Simulation summary

| Compound | Symmetry | Case | Method | Remark | Result |
|---|---|---|---|---|---|
| SrZnS2 (strontium zinc sulfide) | Cmc21 | - | r2SCAN | - | V/N 23.7 Å^3/atom |
| glassy SnO2-GeO2-In2O3-ZnO (16.9 mol% GeO2, 11.6 mol% ZnO and 5.8 mol% In2O3, balance SnO2) | - | - | r²SCAN+rVV10 | a learned potential made the glass; this method failed its lab check; its conductivities tend to be low | Allen–Feldman thermal conductivity κAF at T = 600 K 0.867 W/(m K) |
| Hg3S2Te | Cc | Cc-ordered | PET-OMat-S (machine-learned potential) | - | V/N 30.0 Å^3/atom |
| NaEuAsS4 | Ama2 | - | HSE06 | - | electronic dielectric constant 4.96; real part of the refractive index 2.23; optical anisotropy Δn 0.032; reflectivity below the band gap 0.145; clamped-ion polarisability 22.9 Å³ per formula unit |
| HgZn2S3 (mercury zinc sulfide) | Fdd2 | negative charge carriers (e⁻) | HSE06+SOC | - | peak τ-scaled power factor σS²/τ at 300 K 1.7 ×10¹⁰ W/(m K² s); peak τ-scaled power factor σS²/τ at 600 K 4.5 ×10¹⁰ W/(m K² s); peak τ-scaled power factor σS²/τ at 900 K 8.1 ×10¹⁰ W/(m K² s) |
| K3NaP2O6F2 | P-3m1 | holes | HSE06+SOC | - | peak τ-scaled power factor σS²/τ at 300 K 9.0 ×10¹⁰ W/(m K² s); peak τ-scaled power factor σS²/τ at 600 K 18 ×10¹⁰ W/(m K² s); peak τ-scaled power factor σS²/τ at 900 K 20 ×10¹⁰ W/(m K² s) |
| NaCu(SO4)F | C2/c | - | r²SCAN, with a whole hole | - | absorption cross-section at the first O K-edge peak with a full core hole 1.701 Mb; O K-edge first-peak energy with a full core hole 536.06 eV; first inflection point of the O K-edge with a full core hole 534.1 eV; O K-edge XAS energy at maximum intensity, E_max (FCH) 536.1 eV |
| Ba2Ni2Cu | Immm | - | r2SCAN | - | color coordinate L* 76; CIELAB a* 1; CIELAB b* (+ yellow, − blue) 0.00; C* 1 |